Simulation summary

| crystal | space group | case | method | remark | result |
|---|---|---|---|---|---|
| AgHg2GaTe4 | I-42m | - | DFT (PBEsol) | - | lowest optical phonon at the zone centre (negative if imaginary) 24.80 cm⁻¹ |
| Ti5Ru3 | P4/mmm | - | DFT (PBEsol) | - | lowest optical phonon at the zone centre (negative if imaginary) 86.00 cm⁻¹; resistivity from phonons at 300 K (in the basal plane) 12.19 μΩ cm; resistivity from phonons at 300 K (along c) 55.86 μΩ cm; electron-phonon coupling constant λ 0.272; electrons' mean free path at 300 K 8.507 nm |
| ordered In0.2Ga0.8N | I-4m2 | - | r2SCAN meta-GGA | - | lowest optical phonon at the zone centre (negative if imaginary) 98.76 cm⁻¹ |
| Ti2GeAs3 | P-4m2 | - | PET-MAD-S 1.6 (machine-learned potential) | - | lowest optical phonon at the zone centre (negative if imaginary) 99.67 cm⁻¹ |
| La3YSc4S12 | Pm | - | MACE-MPA-0 (machine-learned potential) | - | lowest optical phonon at the zone centre (negative if imaginary) 40.42 cm⁻¹ |
| RbAuH2 | R-3m | - | DFT (PBEsol) | - | lowest optical phonon at the zone centre (negative if imaginary) 55.32 cm⁻¹; mean electronic relative permittivity 2.977; long-wavelength refractive index (mean over directions) 1.725; birefringence (extraordinary less ordinary index) 0.087 |
| RbPtO6Br | P312 | lattice fixed to that of RbPtO6I | r2SCAN+D3(BJ)-ATM | - | lowest optical phonon at the zone centre (negative if imaginary) 65.20 cm⁻¹; mean electronic relative permittivity 4.998; long-wavelength refractive index (mean over directions) 2.236 |
| CuSeO3 | P-1 | pressurized to 8 GPa | r2SCAN+D3(BJ) | not the ground state | lowest optical phonon at the zone centre (negative if imaginary) 96.70 cm⁻¹ |
| Na2GeBr2Cl2 | Cmmm | [010] axis strained uniaxially by +3% | r2SCAN meta-GGA | - | lowest optical phonon at the zone centre (negative if imaginary) -36.39 cm⁻¹; mean electronic relative permittivity 3.426; long-wavelength refractive index (mean over directions) 1.851 |
| FeB2 | R-3m | - | MACE-MPA-0 (machine-learned potential) | - | lowest optical phonon at the zone centre (negative if imaginary) 147.9 cm⁻¹ |
| Zr3C2 | P-3m1 | - | r2SCAN meta-GGA | - | lowest optical phonon at the zone centre (negative if imaginary) 119.9 cm⁻¹ |
| ordered Cd0.25Hg0.375Zn0.375Te | P3m1 | - | DFT (PBEsol) | - | lowest optical phonon at the zone centre (negative if imaginary) 14.34 cm⁻¹; mean lattice thermal conductivity at 300 K 1.493 W/(m K); lattice thermal conductivity across the c axis at 300 K 1.670 W/(m K); mean lattice thermal conductivity at 300 K with a single isotope of each element 1.508 W/(m K) |